Simulation summary

formula, functional, result
Pm-3m NdZn(110) on P42/nmc HfO2(100), r2SCAN+rVV10, shortest interatomic distance across the interface 2.39 Å; dipole potential step across the interface 0.86 eV
copper(111)/CaNb2O4(011), r2SCAN+rVV10, shortest interatomic distance across the interface 2.00 Å; dipole potential step across the interface 1.61 eV
I41md TaP(101) on C2/c LuNbO4(110), r2SCAN+rVV10, shortest interatomic distance across the interface 2.04 Å; dipole potential step across the interface 2.00 eV
Y2BiO2(103)/KYS2(10-14), r2SCAN+rVV10, shortest interatomic distance across the interface 2.20 Å; dipole potential step across the interface 1.05 eV
P-3m1 SiTe2(0001) on R-3c Ga2O3(0001), r2SCAN+rVV10, shortest interatomic distance across the interface 2.99 Å; dipole potential step across the interface -0.92 eV
molybdenum diphosphide (111)/calcium metaborate (001), r2SCAN+rVV10, shortest interatomic distance across the interface 1.83 Å; dipole potential step across the interface 1.41 eV
platinum silicide (100)/Mg3Nb6O11(10-10), r2SCAN+rVV10, shortest interatomic distance across the interface 1.72 Å; dipole potential step across the interface 0.80 eV
Fm-3m YH2(111) on Fm-3m CaF2(111), r2SCAN+rVV10, shortest interatomic distance across the interface 2.36 Å; dipole potential step across the interface 0.977 eV
niobium ditelluride (20-1)/potassium chloride (110), r2SCAN+rVV10, shortest interatomic distance across the interface 3.47 Å; dipole potential step across the interface 0.296 eV
Zr3O(0001)/ScAlN2(100) [wurtzite (11-20)], r2SCAN+rVV10, shortest interatomic distance across the interface 2.06 Å; dipole potential step across the interface 0.06 eV
copper tantalum selenide (100)/Ba2OTe(001), r2SCAN+rVV10, shortest interatomic distance across the interface 2.48 Å
MnIr(112)/magnesium stannide (110), r2SCAN+rVV10, shortest interatomic distance across the interface 2.73 Å; dipole potential step across the interface 0.31 eV
ditantalum boride (101)/bismuth selenide (0001), r2SCAN+rVV10, shortest interatomic distance across the interface 2.50 Å; dipole potential step across the interface -1.56 eV
Cmcm TaB(010) on F-43m LiAlSi(110), r2SCAN+rVV10, shortest interatomic distance across the interface 2.26 Å; dipole potential step across the interface 0.0226 eV
AuZn(111)/zirconium dichloride (0001), r2SCAN+rVV10, shortest interatomic distance across the interface 3.31 Å; dipole potential step across the interface 0.37 eV
Ta2GaC(0001)/praseodymium oxybromide (001), r2SCAN+rVV10, shortest interatomic distance across the interface 2.67 Å; dipole potential step across the interface 1.24 eV
hafnium(0001)/lithium antimonide (111), r2SCAN+rVV10, shortest interatomic distance across the interface 2.93 Å; dipole potential step across the interface 2.77 eV
Im-3m Li(111) on Fddd RuGa2(010), r2SCAN+rVV10, shortest interatomic distance across the interface 2.57 Å; dipole potential step across the interface -2.13 eV
Ti2AlN(0001)/magnesium oxide (100), r2SCAN+rVV10, shortest interatomic distance across the interface 2.42 Å; dipole potential step across the interface 2.75 eV
antimony(0001)/GeAsSe(001), r2SCAN+rVV10, shortest interatomic distance across the interface 3.48 Å; dipole potential step across the interface -0.09 eV
hexagonal carbon(0001)/chromium nitride (100), r2SCAN+rVV10, shortest interatomic distance across the interface 3.26 Å; dipole potential step across the interface 0.46 eV
tetragonal germanium dioxide (110)/barium indate (100), r2SCAN+rVV10, shortest interatomic distance across the interface 1.79 Å
discandium carbide (0001)/praseodymium hexaboride (111), r2SCAN+rVV10, shortest interatomic distance across the interface 2.36 Å; Φ(Sc2C) − Φ(PrB6) 0.0607 eV
"P63/mmc Ti3Al(10-10) on I4/mmm Ba2SnO4(001), fit 2", r2SCAN+rVV10, shortest interatomic distance across the interface 1.91 Å; dipole potential step across the interface 3.14 eV